{"compound": "Hf4TiCN4", "space_group": "R3m", "method": "GGA-PBE", "unit cell volume (hexagonal axes) [Å³]": 343.9, "number of formula units Z": 3}
{"compound": "Sr₃Sc₂O₆", "space_group": "I4/mmm, tetragonal", "method": "r²SCAN", "unit cell volume (22 atoms) [Å³]": 330.2, "volume per atom [Å³]": 15.01}
{"compound": "LiPb₂Cl₅", "space_group": "P1, triclinic", "method": "MACE-MPA-0 (machine-learned potential)", "remark": "doubtful", "unit cell volume (Z = 1) [Å³]": 249.6}
{"compound": "InGaSe3", "space_group": "P63/mmc", "method": "PET-OMAD-S (machine-learned potential)", "unit cell volume (10 atoms) [Å³]": 245.9}
{"compound": "WTiS₂Se₂", "space_group": "P6̄m2, hexagonal", "method": "r²SCAN+D3(BJ)", "unit cell volume [Å³]": 118.9, "number of formula units Z": 1}
{"compound": "BaPdZn3", "space_group": "Pm-3m", "method": "HSE", "unit cell volume (Z = 1) [Å³]": 119.6}
{"compound": "perovskite GdVO₃", "method": "MACE-MPA-0 (machine-learned potential)", "remark": "not the ground state", "unit cell volume [Å³]": 238.7, "number of formula units Z": 4}
{"compound": "MnFe₆Ge₆", "space_group": "Immm, orthorhombic", "method": "r²SCAN", "unit cell volume (Z = 2) [Å³]": 354.1}
{"compound": "Hf3Nb3SnSi", "space_group": "R-3", "method": "GGA-PBEsol", "unit cell volume (hexagonal axes, 48 atoms) [Å³]": 890.0}
{"compound": "MoN₂", "space_group": "P6₃/mmc, hexagonal", "method": "PET-OMat-S (machine-learned potential)", "unit cell volume [Å³]": 57.39, "number of atoms in the cell": 6}
{"compound": "LuGdRu₂C₄", "space_group": "Pmma, orthorhombic", "method": "PBE+U", "unit cell volume (16 atoms) [Å³]": 218.2, "volume per atom [Å³]": 13.64}
{"compound": "Ti₃Pd₁₂Cd", "space_group": "P4/mmm, tetragonal", "method": "BEEF-vdW", "unit cell volume [Å³]": 252.8, "number of formula units Z": 1}
{"compound": "K₂HgSe", "space_group": "Fm3̄m, cubic", "method": "WC", "unit cell volume (Z = 4) [Å³]": 480.9}
{"compound": "Sc₁₁Ge₁₀", "space_group": "I4/mmm, tetragonal", "method": "r²SCAN+rVV10", "unit cell volume (Z = 4) [Å³]": 1601}
{"compound": "VCo₄Al₃", "space_group": "P4/mmm, tetragonal", "method": "r²SCAN", "unit cell volume [Å³]": 92.26, "number of formula units Z": 1}
{"compound": "LaAg₂Ga₂", "space_group": "I4/mmm, tetragonal", "method": "GGA-PBEsol", "unit cell volume [Å³]": 204.0, "number of formula units Z": 2, "volume per atom [Å³]": 20.40}
{"compound": "Tb₃Cu₄Sn₂Ge₂", "space_group": "Immm, orthorhombic", "method": "r²SCAN", "unit cell volume (22 atoms) [Å³]": 417.8}
{"compound": "CaAg₄Sb₂", "space_group": "R3̄m, rhombohedral", "method": "MACE-MPA-0 (machine-learned potential)", "unit cell volume (hexagonal axes, Z = 3) [Å³]": 479.1, "volume per atom [Å³]": 22.81}
{"compound": "CaTa₂N₄", "space_group": "C2/m, monoclinic", "method": "r²SCAN", "unit cell volume [Å³]": 189.4, "number of formula units Z": 2}
{"compound": "PbThF₆", "space_group": "P6̄m2, hexagonal", "method": "r²SCAN+rVV10", "unit cell volume [Å³]": 111.9, "number of atoms in the cell": 8}
{"compound": "InAl₂P₂As", "space_group": "I4̄m2, tetragonal", "method": "PET-OMat-S+D3(BJ) (machine-learned potential)", "unit cell volume (12 atoms) [Å³]": 272.5}
{"compound": "Dy₃Cu₃Sb₄", "space_group": "I4̄3d, cubic", "method": "r²SCAN", "unit cell volume [Å³]": 867.2, "number of formula units Z": 4}
{"compound": "CsKAgAuCl₆", "space_group": "F4̄3m, cubic", "method": "GGA-PBE", "unit cell volume (Z = 4) [Å³]": 1103}
{"compound": "defect chalcopyrite CdAl₂S₄", "space_group": "I4̄, tetragonal", "method": "r²SCAN+rVV10", "unit cell volume [Å³]": 312.5, "number of formula units Z": 2}
{"compound": "ZrCo2Al", "space_group": "Fm-3m", "method": "PET-OMat-S (machine-learned potential)", "unit cell volume (16 atoms) [Å³]": 222.7}
{"compound": "NaCrZr₂F₁₁", "space_group": "C2/m, monoclinic", "method": "r²SCAN+U", "unit cell volume (Z = 2) [Å³]": 436.8}
{"compound": "Ti2C", "space_group": "P-3m1", "method": "OFR2", "unit cell volume [Å³]": 39.31, "number of atoms in the cell": 3, "volume per atom [Å³]": 13.10}
{"compound": "TiNbSi₄", "space_group": "F222, orthorhombic", "method": "PET-OMAD-S (machine-learned potential)", "unit cell volume (24 atoms) [Å³]": 339.0, "volume per atom [Å³]": 14.13}
{"compound": "CdCo₃Ge₂", "space_group": "P6/mmm, hexagonal", "method": "GGA-PBEsol", "unit cell volume [Å³]": 85.04, "number of formula units Z": 1}
{"compound": "Ti₂Co₃Al₂", "space_group": "R3m, rhombohedral", "method": "EAM (force field)", "remark": "doubtful: it relaxed to a cell whose proportions differ from the given one's by over 8%", "unit cell volume (hexagonal axes) [Å³]": 305.1, "number of atoms in the cell": 21}
{"compound": "Y₄CuZn₂Ga", "space_group": "R3̄m, rhombohedral", "method": "GGA-PBEsol", "unit cell volume (hexagonal axes, Z = 3) [Å³]": 514.6, "volume per atom [Å³]": 21.44}
{"compound": "Ta₂MoRe", "space_group": "Fm3̄m, cubic", "method": "MACE-MPA-0 (machine-learned potential)", "unit cell volume (16 atoms) [Å³]": 266.7}